Simulation summary

| compound | space group | functional | conventional cell volume (15 atoms) [Å³] |
|---|---|---|---|
| Ba3SnRu2O9 | P-3m1 | DFT-PBEsol | 198.0 |